Simulation summary

CsZrPS5 (P-1) by r²SCAN → E_g (r2SCAN, no SOC) 2.09 eV
C6H2BrF3 (Pc) by r²SCAN → E_g (r2SCAN, no SOC) 4.47 eV
Ag6HgF8 (R-3) by r²SCAN → E_g (r2SCAN, no SOC) 0.37 eV
Nb4Ir5Sb5 (I-4) by r²SCAN → E_g (r2SCAN, no SOC) 0.86 eV
strontium silver fluoride (SrAg2F4) (Cmmm) by r²SCAN → E_g (r2SCAN, no SOC) 1.57 eV
C6H4Br2ClN (P21/c) by r²SCAN → E_g (r2SCAN, no SOC) 3.31 eV
C5H4N2O7U (P21/c) by r²SCAN → E_g (r2SCAN, no SOC) 2.72 eV
YI2F (Immm) by r²SCAN → E_g (r2SCAN, no SOC) 2.75 eV
C32H26F10N2O4 (P-1) by r²SCAN → E_g (r2SCAN, no SOC) 3.12 eV
Cd3BeO4 (Pmn21) by r²SCAN → E_g (r2SCAN, no SOC) 0.86 eV
W2O3(PO4)2 (Pnnm) by r²SCAN → E_g (r2SCAN, no SOC) 2.81 eV
RbInHfF6 (P-31c) by r²SCAN → E_g (r2SCAN, no SOC) 2.63 eV
Ca2VO4Br (Pbcm) by r²SCAN → E_g (r2SCAN, no SOC) 3.21 eV
BaAgTeF (P4/nmm) by r²SCAN → E_g (r2SCAN, no SOC) 2.14 eV
yttrium aluminum sulfide (YAlS3) (Ama2) by r²SCAN → E_g (r2SCAN, no SOC) 2.71 eV
intermetallic K2YbMgBi2 (P-4m2) by r²SCAN → E_g (r2SCAN, no SOC) 0.16 eV